Within DFT-r2SCAN, Fe5B3O9F (space group Cm) (remark: another spin order may be lower) is found to have a total magnetic moment of 3.91 μB per formula unit.

Within DFT-HSE06, NiCN2 (space group R-3m) is found to have a magnetic moment of 0.00 μB per formula unit.

Si2P2O (space group P-3m1) was studied in r2SCAN+rVV10, where its total magnetization per formula unit equals 0.00 Bohr magnetons.

Within DFT-r2SCAN, NiAcLaO4 (space group Cmc21) is found to have a total magnetization of 0.00 μB per formula unit.

TiTeSe (space group P3m1) was studied in r2SCAN+rVV10, where its total magnetic moment per formula unit equals 0.00 μB.

Within DFT-PBEsol, Be6Si5O12 (space group I-43m) is found to have a magnetic moment of 0.00 μB per formula unit.

Mn2PbO3 (space group C2/c) was studied in r2SCAN+U, where its magnetic moment equals 0.00 μB/formula unit.

In3LaS6 (space group P21/m) was studied in r2SCAN+rVV10, where its magnetic moment equals 0.00 μB/formula unit.

Within r2SCAN+U+rVV10, Fe2CaBr8 (space group C2/m) is found to have a total spin moment of 0.00 μB per formula unit.

V5Ge3C (space group P63/mcm) was studied in DFT-r2SCAN, where its total magnetization equals 0.00 μB per formula unit.

Within DFT-r2SCAN, CdSrK2Sb2 (space group Pmc21) is found to have a total spin moment of 0.00 μB/formula unit.

Within DFT-HSE06, MgIn2TiB4O12 (space group P-1) is found to have a total spin moment of 0.00 μB per formula unit.

RhCo4 (space group I4/m) was studied in DFT-r2SCAN, where its net moment equals 8.59 μB/formula unit.

Within DFT-PBEsol, YbCo2 (space group I41/amd) (remark: doubtful; another spin order may be lower) is found to have a total magnetization per formula unit of 2.73 Bohr magnetons.

Within DFT-r2SCAN, Sr3Ti3O8 (space group C2/m) (remark: the magnetic order is undecided) is found to have a net moment of 1.97 μB/formula unit.

GaZn2MgLiO5 (space group P21) was studied in DFT-r2SCAN, where its magnetic moment equals 0.00 μB per formula unit.

Within DFT-r2SCAN, Co5W (space group P63/mmc) is found to have a total spin moment of 5.2 μB per formula unit.

Within DFT-HSE06, Ni2Co (space group Immm) is found to have a total magnetic moment of 3.41 μB/formula unit.

Within DFT-r2SCAN, MnRh2Sb (space group I4/mmm) is found to have a total magnetic moment of 4.47 μB/formula unit.

Nb3O5F4 (space group C2/m) was studied in r2SCAN+rVV10, where its total magnetic moment equals 0.00 μB per formula unit.

Mn5K2Sb4 (space group P-4m2) was studied in DFT-r2SCAN, where its magnetic moment equals 5.00 μB per formula unit.

Within TASK, RhRb4O4 (space group C2/m) (remark: another spin order may be lower) is found to have a magnetic moment per formula unit of 3.00 μB.

Within DFT-r2SCAN, Er2B4C (space group Immm) (remark: 4f moments left out) is found to have a total magnetization of 0.00 μB per formula unit.

KTh2(PO4)3 (space group R-3c) was studied in DFT-r2SCAN, where its magnetic moment equals 0.00 μB/formula unit.

ScLiTe2 (space group P-3m1) was studied in r2SCAN+rVV10, where its magnetic moment per formula unit equals 0.00 μB.

Within r2SCAN+rVV10, KNaNbBr6 (space group P-31c) is found to have a magnetic moment per formula unit of 1.00 μB.

Within DFT-r2SCAN, Al2Au2Y (space group I4/mmm) is found to have a magnetic moment per formula unit of 0.00 μB.

Within r2SCAN+rVV10, KCeTeBr2 (space group Cmcm) is found to have a magnetic moment of 0.00 μB/formula unit.

Within r2SCAN0, CuCd(SeO3)2 (space group P21/c) (remark: in its own antiferromagnetic order) is found to have a total magnetization per formula unit of 0.00 Bohr magnetons.

Mo2TeS7 (space group P1) was studied in r2SCAN+rVV10, where its magnetic moment equals 0.00 μB/formula unit.

In2CeCsBr6 (space group R3) was studied in r2SCAN+U, where its total spin moment equals 1.0 μB/formula unit.

PdCo3Fe4 (space group Im-3m) was studied in DFT-PBEsol (remark: another spin order may be lower), where its total spin moment equals 17.12 μB/formula unit.